DFT-r2SCAN gives wurtzite HgSe a cell volume V of 118.3 Å³, a number of atoms in the cell of 4 and a volume per atom of 29.59 Å³.
HSE06+D3 predicts that W₂O₅(SO₄) (P2₁/c) has a volume of the conventional unit cell of 605.8 Å³ and a number of formula units Z of 4.
DFT-r2SCAN gives TiVMo14 (Cmmm) a unit cell volume (32 atoms) of 495.4 Å³.
DFT-r2SCAN predicts that the Y-Co-Ga compound YCoGa₄ (Pmma) has a unit cell volume (12 atoms) of 198.7 Å³.
r2SCAN+D4 predicts that ZrNCl (R-3m) has a unit-cell volume (hexagonal axes, 18 atoms) of 315.7 Å³.
DFT-HSE06 predicts that Na6MgBr8 (Fm-3m) has a conventional cell volume (60 atoms) of 1694 Å³.
DFT-r2SCAN gives Ca3Ni3Pt2O12 (C2/m) a unit-cell volume (40 atoms) of 512.4 Å³.
PBE+U gives praseodymium manganese rhodium oxide (Pr₂MnRhO₆) (P2₁/c) a unit-cell volume of 251.0 Å³ and a number of atoms in the cell of 20.
r2SCAN+rVV10 gives lithium magnesium chloride (LiMgCl₃) (R3c) a volume of the conventional unit cell (hexagonal axes, Z = 6) of 583.5 Å³.
DFT-r2SCAN gives the Ni-Cu-Sn compound NiCuSn₂ (P2₁/m) a volume of the conventional unit cell of 136.3 Å³ and a number of formula units Z of 2.
HSE12s+SOC predicts that Cs₂Al₂P₂S (C2/m) has a unit cell volume of 390.8 Å³ and a number of formula units Z of 2.
r2SCAN+rVV10 gives calcium thorium fluoride (Ca₂ThF₆) (P6₃/mmc) a volume of the conventional unit cell of 258.5 Å³ and a number of atoms in the cell of 18.
r2SCAN+rVV10 predicts that cadmium zinc sulfide (CdZnS₂) (Cmmm) has a cell volume V of 370.7 Å³, a number of formula units Z of 4 and a volume per atom of 23.17 Å³.
DFT-r2SCAN predicts that InGaAlAs3 (Pm) has a cell volume V (Z = 2) of 295.0 Å³ and a volume per atom of 24.59 Å³.
DFT-r2SCAN predicts that Ti5V4Fe15Si8 (F-43m) has a conventional cell volume of 1455 Å³ and a number of formula units Z of 4.
PET-OMAD-S (machine-learned potential) gives the Ta-Mo compound TaMo₃ (Cmmm) a volume of the conventional unit cell (8 atoms) of 126.7 Å³ and a volume per atom of 15.84 Å³.
MACE-MPA-0 (machine-learned potential) gives barium calcium tin oxide (BaCaSn₂O₆) (Amm2) a unit cell volume of 283.2 Å³ and a number of formula units Z of 2.
DFT-PBEsol predicts that the Nb-Ni compound NbNi₃ (P6₃/mmc) has a volume of the conventional unit cell of 94.98 Å³ and a number of atoms in the cell of 8.
r2SCAN+rVV10 predicts that NbOBr2F (Cmcm) has a conventional cell volume (Z = 4) of 477.2 Å³.
DFT-r2SCAN predicts that potassium magnesium cadmium phosphide (KMg₂Cd₂P₃) (R-3m) has a unit cell volume (hexagonal axes, Z = 3) of 570.8 Å³.
DFT-PBEsol gives BaCaCdAsBi (Cmc21) a volume of the conventional unit cell of 611.6 Å³ and a number of formula units Z of 4.
DFT-r2SCAN predicts that lanthanum selenide (LaSe₂) (Pma2) has a cell volume of 314.9 Å³, a number of atoms in the cell of 12 and a volume per atom of 26.24 Å³.
r2SCAN+rVV10 gives potassium tin telluride (K₂SnTe₂) (Cmc2₁) a unit cell volume (Z = 4) of 760.8 Å³.
RPBE predicts that the Fe-Co-Pt-Ni compound FeCo₂PtNi₄ (P-4m2) has a volume of the unit cell (Z = 1) of 95.95 Å³.